With r²SCAN, we obtain for CrH2 (I4/mmm) a mean Bader basin volume (Cr) of 10.0 Å³ and a mean Bader basin volume (H) of 5.1 Å³.